Computed values

crystal, space group, functional, result
CsRb2Ag3As2, "R-3m, No. 166", hybrid DFT (HSE06), "cell volume V (hexagonal axes, 24 atoms) 765.5 Å³; volume per atom 31.90 Å³"
YTi3Al8, R3m, SOGGA, cell volume V (hexagonal axes) 601.5 Å³; number of formula units Z 3
BaCuO2, Cmcm, hybrid DFT (HSE06), cell volume V (Z = 4) 261.0 Å³; volume per atom 16.31 Å³
Y4MgGa12, "Im-3m, No. 229", DFT (r2SCAN), cell volume V 659.9 Å³; number of atoms in the cell 34; volume per atom 19.41 Å³
Mg3Cu4CdP4, "Pm, No. 6", HSEsol, cell volume V 178.1 Å³; number of formula units Z 1
Ga4Al2P3As3, P3m1, GFN1-xTB (tight binding), cell volume V 271.8 Å³; number of atoms in the cell 12
CsThSbTe, "R3m, No. 160", r2SCAN+rVV10, cell volume V (hexagonal axes) 497.6 Å³; number of formula units Z 3; volume per atom 41.47 Å³
TaMnIr2, P4/mmm, DFT (r2SCAN), cell volume V (Z = 1) 59.20 Å³
Sc3Ni9Ga4, Pm-3m, DFT (PBE), cell volume V 211.7 Å³; number of atoms in the cell 16
CrNiC2O6, "R-3, No. 148", DFT (PBE), "cell volume V (hexagonal axes, 30 atoms) 287.6 Å³"
EuMg2Sb2, P-3m1, LAK, cell volume V (5 atoms) 152.8 Å³
K2LaYO4, "P2/m, No. 10", hybrid DFT (HSE06), cell volume V (Z = 1) 138.4 Å³
AlAsO3, "R-3, No. 148", r2SCAN+rVV10, cell volume V (hexagonal axes) 369.9 Å³; number of formula units Z 6
LaNiGeSi2, "I4mm, No. 107", DFT (r2SCAN), cell volume V 175.8 Å³; number of atoms in the cell 10; volume per atom 17.58 Å³
VMoGe4, "C2/m, No. 12", HSE12, cell volume V (12 atoms) 173.3 Å³
ZrGa2-type TiAl2, -, DFT (r2SCAN), cell volume V 188.6 Å³; number of formula units Z 4